Calculated properties

monoclinic Sm₂(CN₂)₃ (C2/m, No. 12) by r²SCAN (remark: 4f levels left out) -> calculated smallest direct band-gap energy Eg,dir 2.93 eV
monoclinic Zr₆C₃O₂N (C2/m, No. 12) by r²SCAN -> N_4d(EF) of Zr in states/(eV·Zr atom) 0.43, N_2p(EF) of C in states/(eV·C atom) 0.066, N_2p(EF) of O in states/(eV·O atom) 0.083, N_2p(EF) of N in states/(eV·N atom) 0.093